DFT results

crystal	space group	method	result
Fe3NPt	#221	r²SCAN	cell volume V 56.90 Å³; number of formula units Z 1
Sb4SeTe2	#166	r²SCAN	volume of the unit cell (hexagonal axes, Z = 6) 1360 Å³
CoFe	#13	GGA-PBEsol	unit cell volume 88.05 Å³; number of formula units Z 4
AgCu2Ti3	#59	LDA	volume of the conventional unit cell 170.6 Å³; number of atoms in the cell 12